Simulation summary

r²SCAN+rVV10 gives amorphous H30B29N21Si20 at 1.978 g/cm³ (remark: a learned potential made the glass) a Cahill-Pohl minimum thermal conductivity at 300 K of 1.5 W/(m K), a Cahill-Pohl minimum thermal conductivity at high temperature of 2.0 W/(m K), a longitudinal speed of sound of 7.79 km/s and a transverse speed of sound of 4.43 km/s.
r²SCAN gives a (201) slab of NiCu4Al5 [C2/m] (non-spin-polarized) a work function of 4.29 eV.
r²SCAN gives Ba2NiCu3Si2 [P3m1] a permittivity at 633 nm (ε1) of -4.3 and a permittivity at 633 nm (ε2) of 10.
HSE06 gives BiSbCl6 [P1] a calculated band gap of 3.44 eV.